SnSe3 (P21/m, no. 11), at 300 K
functional: r²SCAN+rVV10
upper cut-off frequency enclosing 50% of the integrated spectral thermal conductivity κ(ω) for 100 nm grains: 36 cm-1
upper cut-off frequency enclosing 90% of the integrated spectral thermal conductivity κ(ω) for 100 nm grains: 112 cm-1

KBaMnO4 (Pnma), at 300 K
functional: r²SCAN+U
upper cut-off frequency enclosing 50% of the integrated spectral thermal conductivity κ(ω) for 100 nm grains: 51 cm-1
upper cut-off frequency enclosing 90% of the integrated spectral thermal conductivity κ(ω) for 100 nm grains: 342 cm-1

chalcopyrite LiAlTe2, at 300 K
functional: r²SCAN+rVV10
upper cut-off frequency enclosing 50% of the integrated spectral thermal conductivity κ(ω) for 100 nm grains: 50 cm-1
upper cut-off frequency enclosing 90% of the integrated spectral thermal conductivity κ(ω) for 100 nm grains: 88 cm-1

ordered Sr0.5Ca0.5Y2S4 (R3m, no. 160), at 600 K
functional: r²SCAN+rVV10
upper cut-off frequency enclosing 50% of the integrated spectral thermal conductivity κ(ω) for 100 nm grains: 46 cm-1
upper cut-off frequency enclosing 90% of the integrated spectral thermal conductivity κ(ω) for 100 nm grains: 136 cm-1

Ag2CuMnO4 (P2/m, no. 10), at 300 K
functional: r²SCAN+U
upper cut-off frequency enclosing 50% of the integrated spectral thermal conductivity κ(ω) for 100 nm grains: 121 cm-1
upper cut-off frequency enclosing 90% of the integrated spectral thermal conductivity κ(ω) for 100 nm grains: 296 cm-1

Co4MnS8 (C2/m), at 600 K
functional: DFT (r2SCAN)
upper cut-off frequency enclosing 50% of the integrated spectral thermal conductivity κ(ω) for 100 nm grains: 88 cm-1
upper cut-off frequency enclosing 90% of the integrated spectral thermal conductivity κ(ω) for 100 nm grains: 172 cm-1

SrGaAlTe4 (P4/nbm, no. 125), at 600 K
functional: r²SCAN+rVV10
upper cut-off frequency enclosing 50% of the integrated spectral thermal conductivity κ(ω) for 100 nm grains: 36 cm-1
upper cut-off frequency enclosing 90% of the integrated spectral thermal conductivity κ(ω) for 100 nm grains: 88 cm-1

BaGa2Te4 (P4/nbm, no. 125), at 600 K
functional: r²SCAN+rVV10
upper cut-off frequency enclosing 50% of the integrated spectral thermal conductivity κ(ω) for 100 nm grains: 32 cm-1
upper cut-off frequency enclosing 90% of the integrated spectral thermal conductivity κ(ω) for 100 nm grains: 97 cm-1